First-principles data

C17H21NO in P-1, no. 2 was studied in r2SCAN+rVV10 shifted to the HSE06 gap, where its n(0) equals 1.74, its ε_inf equals 3.04, its refractive index n (λ = 589 nm) equals 1.78, its long-wavelength refractive-index anisotropy equals 0.260, its birefringence at 589 nm equals 0.307 and its Abbe value equals 24.
InNaK2P2 in Ibam, no. 72 was studied in r2SCAN+rVV10 shifted to the HSE06 gap, where its n(0) equals 2.53, its ε_inf equals 6.40, its refractive index n (λ = 589 nm) equals 2.97, its long-wavelength refractive-index anisotropy equals 0.145, its birefringence at 589 nm equals 0.225 and its absorption threshold for vertical transitions at α = 1 μm⁻¹ equals 2.04 eV.
Ga2InAg3Se6 in I-4, no. 82 was studied in r2SCAN+rVV10 shifted to the HSE06 gap, where its n(0) equals 2.71, its ε_inf equals 7.33, its refractive index n (λ = 589 nm) equals 2.95, its long-wavelength refractive-index anisotropy equals 0.028, its birefringence at 589 nm equals 0.126 and its absorption threshold for vertical transitions at α = 1 μm⁻¹ equals 1.40 eV.
Within r2SCAN shifted to the HSE06 gap, Cr12Al2Zn3Se24 in I-4m2, no. 119 is found to have a n(0) of 3.03, an ε_inf of 9.21, a refractive index n (λ = 589 nm) of 3.68, a long-wavelength refractive-index anisotropy of 0.003, a birefringence at 589 nm of 0.082 and an absorption threshold for vertical transitions at α = 1 μm⁻¹ of 1.56 eV.
In4ScLiS8 in R3m, no. 160 was studied in r2SCAN shifted to the HSE06 gap, where its n(0) equals 2.49, its ε_inf equals 6.21, its refractive index n (λ = 589 nm) equals 2.72, its long-wavelength refractive-index anisotropy equals 0.020, its birefringence at 589 nm equals 0.034 and its absorption threshold for vertical transitions at α = 1 μm⁻¹ equals 2.27 eV.
Within r2SCAN+rVV10 shifted to the HSE06 gap, Cs3LiTh2S6 in C2/m is found to have a n(0) of 2.14, an ε_inf of 4.58, a refractive index n (λ = 589 nm) of 2.23, a long-wavelength refractive-index anisotropy of 0.052, a birefringence at 589 nm of 0.067 and an Abbe value of 16.
PtKCs2O2 in Pnnm, no. 58 was studied in r2SCAN+rVV10 shifted to the HSE06 gap, where its n(0) equals 2.13, its ε_inf equals 4.52, its refractive index n (λ = 589 nm) equals 2.01, its long-wavelength refractive-index anisotropy equals 0.156, its birefringence at 589 nm equals 0.074 and its absorption threshold for vertical transitions at α = 1 μm⁻¹ equals 1.46 eV.
Within r2SCAN+rVV10 shifted to the HSE06 gap, C5H5F3N2O3 in P2_1/c, no. 14 is found to have a n(0) of 1.64, an ε_inf of 2.69, a refractive index n (λ = 589 nm) of 1.67, a long-wavelength refractive-index anisotropy of 0.282, a birefringence at 589 nm of 0.313 and an Abbe value of 26.